Calculated properties

[r2SCAN] intermetallic CrFe2Ir3 (Cmmm), 193Ir Mössbauer parameters: average Mössbauer isomer shift (IS) referenced to iridium metal = 0.67 mm/s
[r2SCAN] La8Ir4Au (R-3m), 193Ir Mössbauer spectrum: average Mössbauer isomer shift (IS) referenced to iridium metal = 3.71 mm/s